Simulation summary

In4AsP3 (space group Pm-3m) by r2SCAN → lowest optical-branch frequency at the BZ center (negative for an imaginary mode) 47.16 cm^-1
FeCuC5N6O (space group I4mm, #107), biaxially strained by +1.2% in the (001) plane by r2SCAN → lowest optical-branch frequency at the BZ center (negative for an imaginary mode) 23.70 cm^-1
Ca4In (space group I4/m) by PET-OMAD-S (machine-learned potential) → lowest optical-branch frequency at the BZ center (negative for an imaginary mode) 74.57 cm^-1
ordered ZnGa1.5In0.5O4 (space group R-3m, #166) by SevenNet-0 (machine-learned potential) → lowest optical-branch frequency at the BZ center (negative for an imaginary mode) 89.62 cm^-1
Fe2Ga2S5 (space group P-3m1) by r²SCAN+rVV10 (remark: not the ground state) → lowest optical-branch frequency at the BZ center (negative for an imaginary mode) -413.4 cm^-1
ordered AlP0.5As0.5 (space group R3m, #160) by PET-OMat-S+D3(BJ) (machine-learned potential) → lowest optical-branch frequency at the BZ center (negative for an imaginary mode) 80.47 cm^-1
BeAg2TiSe4 (space group I-4, #82) by r2SCAN → lowest optical-branch frequency at the BZ center (negative for an imaginary mode) 32.40 cm^-1, mean electronic dielectric constant ε∞ 8.551, long-wavelength index of refraction (isotropic average) 2.924
TiCu2Ir (space group Fm-3m, #225) by LDA → lowest optical-branch frequency at the BZ center (negative for an imaginary mode) 156.6 cm^-1
LaPtGa3 (space group I4mm, #107) by HSE06 → lowest optical-branch frequency at the BZ center (negative for an imaginary mode) 69.90 cm^-1
Y2PtAg (space group Fm-3m) by PBEsol → lowest optical-branch frequency at the BZ center (negative for an imaginary mode) 52.29 cm^-1, mean free path of electrons at room temperature 5.559 nm
Ti2N2O (space group I4/mmm, #139), at the lattice parameters of Zr2N2O by r2SCAN → lowest optical-branch frequency at the BZ center (negative for an imaginary mode) -200.0 cm^-1, mean electronic dielectric constant ε∞ 8.384, long-wavelength index of refraction (isotropic average) 2.895
lutetium oxysulfide (space group P6_3/mmc, #194) by PET-OMat-S+D3(BJ) (machine-learned potential) → lowest optical-branch frequency at the BZ center (negative for an imaginary mode) 56.97 cm^-1, average lattice thermal conductivity at room temperature 15.08 W m-1 K-1, lattice contribution to the thermal conductivity normal to the c axis at room temperature 17.77 W m-1 K-1, c-axis component of the lattice thermal conductivity tensor at room temperature 9.701 W m-1 K-1, isotopically pure lattice thermal conductivity κ_pure at room temperature, averaged over x, y and z 15.14 W m-1 K-1